With r2SCAN, we obtain for Ni2PtCo3 in P2/m (remark: another spin order may be lower) a magnetic moment of 7.60 μB/formula unit.
Calculations on In2LiSi2N5 in Cmc21 with r2SCAN yield a magnetic moment of 0.00 μB/formula unit.
With PBEsol+SOC, we obtain for Mn2Co4SiGe in P4/mmm a magnetic moment of 9.99 μB/formula unit.
With r2SCAN+U, we obtain for CrSO4 in C2/c a magnetic moment of 0.00 μB/formula unit.
Calculations on Na6Cd7S10 in Cm with r2SCAN+rVV10 yield a magnetic moment of 0.00 μB/formula unit.
Calculations on Ir3Co5P4 in P-42m with r2SCAN yield a magnetic moment of 0.00 μB/formula unit.
With r2SCAN+U, we obtain for V4Nb5O12 in Pm a magnetic moment of 5.00 μB/formula unit.
With r2SCAN, we obtain for Hf2As3 in P4/nmm a magnetic moment of 0.00 μB/formula unit.
With r2SCAN+rVV10, we obtain for CsDyZnTe3 in Cmcm (remark: 4f moments left out) a magnetic moment of 0.00 μB/formula unit.
Calculations on Fe4B3 in C2/c with LDA yield a magnetic moment of 6.65 μB/formula unit.
Calculations on Cd4Pt7La23 in P63mc with r2SCAN (remark: the magnetic order is undecided) yield a magnetic moment of 0.15 μB/formula unit.
With r2SCAN, we obtain for MnLu3NaF12 in P3 (remark: the magnetic order is undecided) a magnetic moment of 5.00 μB/formula unit.